Simulation summary

| Formula | Symmetry | System | Functional | Result |
|---|---|---|---|---|
| FeAlGe | P4/nmm | +4.5% shear strain between [110] and [001] | PBEsol+DMFT | electronic specific heat coefficient Cel/T 5.049 mJ/(mol K²) |
| trigonal Sr2CaBi2 | P-3m1, no. 164 | - | r2SCAN+rVV10 | heat capacity at constant volume (50 K) 72.0 J/(mol K); heat capacity at constant volume (100 K) 106.0 J/(mol K); heat capacity at constant volume (200 K) 119.5 J/(mol K); heat capacity at constant volume (298 K) 122.5 J/(mol K); heat capacity at constant volume (600 K) 124.0 J/(mol K); heat capacity at constant volume (1000 K) 124.5 J/(mol K) |
| orthorhombic Ca2Cu5Zn5 | Pmmm, no. 47 | - | DFT-r2SCAN | energy above the convex hull 0.0 meV/atom; atomization energy per atom 2.80 eV per atom; density of states at the Fermi energy 0.40 per eV per atom; Sommerfeld constant without mass enhancement 11.4 mJ/(mol K²); density 6.33 g/cc |
| tetragonal BaAl2S4 | I422, no. 97 | - | r2SCAN+rVV10 | vibrational entropy at 50 K 21.7 J/(mol K); vibrational entropy at 100 K 64.4 J/(mol K); vibrational entropy at 200 K 138.6 J/(mol K); vibrational entropy at 298 K 195.3 J/(mol K); vibrational entropy at 600 K 307.3 J/(mol K); vibrational entropy at 1000 K 394.8 J/(mol K) |